Cl6Cs2HgPt (space group No. 139) / r²SCAN+rVV10 / density of states effective mass for electrons: 1.0 m0 / effective density of states for electrons at T = 300 K: 2.5e+19 per cm³ / E_CB2 − E_CB1: 2.03 eV / valence-band hole effective mass: 0.74 m0 / DOS effective mass m*_DOS (holes): 4.3 m0 / effective DOS Nv (T = 300 K): 2.2e+20 per cm³
Ga4S3Te (space group No. 6) / HSE06+D3 / calculated Eg^dir: 2.029 eV / direction-averaged hole mass mh (harmonic mean): 0.499 m0